Calculated properties

Compound  Symmetry  System  Method  Remark  Result  expt.
Ga2O3–In2O3–SnO2 glass (27.5 mol% Ga2O3, 25.2 mol% In2O3, 47.3 mol% SnO2)  -  -  r2SCAN+rVV10  a learned potential made the glass  electronic dielectric constant 4.11; εs 14.4  -
GdPdHg  P-62m  -  r²SCAN  -  resistivity–mean free path product along the worst axis 19.4 ×10⁻¹⁶ Ω m²; spin polarisation of the current 19 %  -
Sr4MgRh3O12  Im-3m  -  r²SCAN  -  μ_0M_s 0.29 T; spin polarization P at the Fermi energy -70 %  -
Pd9InBi2  P4/mmm  -  r²SCAN  -  resistivity–mean free path product along the worst axis 45.5 ×10⁻¹⁶ Ω m²  -
Na2Hf(BO3)2  R-3  -  r²SCAN  -  enthalpy of formation -2.83 eV per atom  -
Ti3AlO  Cmcm  -  r²SCAN  -  principal component of the electric field gradient at the aluminum site 3.21 ×10²¹ V/m²; ηQ(Al) 0.45; magnitude of CQ(Al) 11.4 MHz; highest NQR transition frequency for Al 3.29 MHz; principal component of the electric field gradient at the oxygen site -1.19 ×10²¹ V/m²; ηQ(O) 0.08  -
SrSiAs2  I-42d  -  mBEEF  -  hole effective mass (harmonic mean over directions) 0.353 mₑ  -
Fe8O9(OH)6  C2  -  HSE06+D3  -  net magnetization 0.00 Bohr magnetons per atom  -
BaNi2InSn  P4/nmm  -  r²SCAN  -  reflectance at a wavelength of 450 nm 40 %; reflectance at a wavelength of 550 nm 53 %; reflectance at a wavelength of 633 nm 59 %; reflectance at a wavelength of 650 nm 60 %  -
B2O3 on a 4H-SiC substrate  -  -  dielectric-dependent PBE0  a learned potential made the glass  calculated energy gap of the insulator 10.4 eV  -
sinoite (Si2N2O)  -  vacancy–B defect pair (Vac_N–B_Si)  HSE  B_Si–v_N can rearrange into a lower defect; shallow levels aren't counted  lowest stable charge state -2 e  -
Cu2CdGeSe2S2  Fmm2  -  r²SCAN  -  principal component of the electric field gradient at the sulfur site 11.8 ×10²¹ V/m²; ηQ(S) 0.01; magnitude of CQ(S) 19.8 MHz; highest NQR transition frequency for S 9.88 MHz  -
ordered Sn0.2Ge0.4Si0.4  Imm2  -  GGA-PBEsol  doubtful: the gap is so narrow that the bands may be crossed or inverted  calculated smallest direct gap 0.041 eV  -
SrMgPdSi2  I-4m2  -  r²SCAN  -  shear elastic modulus 50.7 GPa; Young modulus 126 GPa; Poisson's ratio 0.24; calculated density 4.61 g/cm³; bulk modulus B 79.7 GPa; universal anisotropy 0.12  -
C19H13ClO2  P2_1  -  r2SCAN+rVV10  -  atomic volume 9.7 Å³/atom  -
B2PAs  Pmc2_1  -  mBJ  -  calculated smallest direct gap 1.801 eV  -
(100)-oriented SrAgZn2In surface  Imm2  film thickness 6.5 Å  optPBE-vdW  -  calculated bandgap 0.00 eV  -
Lu2TaMnC3  Cm  -  r²SCAN  -  bulk modulus B0 132 GPa  -
SnGe2SSe2  Imm2  -  optB88-vdW  -  calculated bandgap 0.00 eV  -
La2W3O12  C2/c  -  r2SCAN + SOC  -  spin-splitting energy ΔE (VB) 0.00 meV; valence-band spin-splitting constant 0.00 eV Å; SOC-induced conduction-band spin splitting 0.00 meV; SOC-induced spin-splitting parameter α (conduction band) 0.00 eV Å  -
KClF  I4/mmm  -  r²SCAN  -  E above hull 0.0 meV/atom; crystal binding energy relative to isolated atoms 3.03 eV per atom; calculated density 2.37 g/cm³  -
Sb2OSe2  C2/m  electron transport  HSE06 + SOC  -  S at carrier concentration 1e+18 cm⁻³ and T = 300 K -536 uV/K; S at carrier concentration 1e+19 cm⁻³ and T = 300 K -340 uV/K; S at carrier concentration 1e+20 cm⁻³ and T = 300 K -158 uV/K; S at carrier concentration 1e+21 cm⁻³ and T = 300 K -15 uV/K  -
TlMnF4·H2O  C2/c  -  r2SCAN+U  -  E above hull 0.0 meV/atom; calculated density 5.16 g/cm³; formation energy with SOC -2.058 eV per atom  -
TaWMo  I4mm  -  r²SCAN  -  spectral width of the hyperbolic regime 0.00 eV; average interband ε₂ between 800 and 2500 nm 35  -
Li7N2Cl  R-3m  -  HSE  -  calculated bandgap 2.49 eV  -
DyRh2PtB  P4/mmm  -  PBEsol+U  -  calculated bandgap 0.00 eV  -
Ba2Pt3Ag8Cd6  R-3m  -  r²SCAN  -  bulk modulus B0 74 GPa  -
AgCu6Ge  P-6m2  -  HSE  -  density of states within about 0.2 eV of the Fermi energy 0.213 states/eV per atom  -
FeNi6Pt2  C2/m  -  r²SCAN  -  density of states at the Fermi level with spin-orbit coupling 0.89 per eV per atom; SOC-corrected cohesive energy 4.79 eV per atom  -
SrPdGaSn  R3m  -  r²SCAN  -  average Bader volume per Sr atom 21.1 Å3; average Bader volume per Pd atom 25.0 Å3; average Bader volume per Ga atom 21.1 Å3; average Bader volume per Sn atom 32.1 Å3  -
Pt2CuAl  P4/mmm  -  r²SCAN  -  enthalpy of formation -0.75 eV per atom  -
CaBe2(PO4)2  P2_1/c  -  r²SCAN  -  shear elastic modulus 55.0 GPa; Young modulus 138 GPa; Poisson's ratio 0.25; calculated density 2.90 g/cm³; bulk modulus B 91.5 GPa; universal anisotropy 0.44  density = 2.88 g/cm³ (hurlbutite, X-ray cell)